compound & symmetry & system & method & E_surf [J m-2] \\
\hline
tetragonal Ba1 Ni2 P2(103) & I4/mmm & spin-paired calculation & PBE & 0.62 \\